| formula | space group | case | method | remark | result |
|---|---|---|---|---|---|
| Pt4AuCu | P4/mmm | - | GGA-PBEsol | - | electronic density of states near the Fermi level (within about 0.2 eV) 1.248 states/eV per atom |
| I41/amd Mo2N(100) on Fm-3m K2Se(110) | - | - | r²SCAN+rVV10 | - | shortest film–substrate distance 2.57 Å; interface dipole Δ 2.43 eV |
| Sr2Ni4GaGe3 | P-4m2 | - | r²SCAN | - | Sr-site Vzz 1.26 ×10²¹ V/m²; electric field gradient asymmetry η at the strontium nucleus 0.28; Sr quadrupolar coupling magnitude 9.26 MHz; highest pure quadrupole resonance frequency of strontium 1.53 MHz; Ga-site Vzz -3.69 ×10²¹ V/m²; electric field gradient asymmetry η at the gallium nucleus 0.00 |
| lutetium platinum oxide (Lu2Pt2O7) | No. 227 | -3.6% biaxial strain in the (111) plane | revPBE0 | - | strong-absorption onset (α = 10 μm⁻¹) 5.177 eV; reflectivity R(λ = 589 nm) 16.25 %; refractive index at a wavelength of 589 nm 2.351; extinction coefficient κ (λ = 589 nm) 0.000; refractive index at a wavelength of 193 nm 2.797; extinction coefficient κ (λ = 193 nm) 1.536 |
| TiNb5Mn6 intermetallic | No. 71 | - | r²SCAN | - | calculated electronic band gap 0.0 eV |
| BaFeRhO6 | P312 | - | r²SCAN+U | - | E_above_hull 84 meV per atom; ρ 5.11 g/cm³ |
| Ca2Te2O7 | Cm | - | r²SCAN | elastically unstable | ρ 4.66 g/cm³ |
| SnZrS3Se | No. 8 | - | LDA | - | electronic density of states near the Fermi level (within about 0.2 eV) 0.174 states/eV per atom |
| calcium cadmium oxide (Ca3Cd2O5) | No. 12 | - | r²SCAN | - | energy spacing of the two uppermost valence bands 0.00 eV |
| YBi(PO4)2 | No. 119 | Pb_Bi | HSE | - | ε(1+/0) − Ev 1.26 eV; Ec − ε(1+/0) 4.99 eV; ε(0/1-) − Ev 1.35 eV; Ec − ε(0/1-) 4.89 eV |
| palladium vanadium telluride (Pd3VTe4) | No. 215 | - | r²SCAN+rVV10 | - | mean atomic volume 26 A^3/atom |
| sodium selenide (NaSe2) | No. 122 | - | r²SCAN+rVV10 | - | E_above_hull 1 meV per atom; cohesive energy (E_coh) 2.86 eV per atom; ρ 3.89 g/cm³ |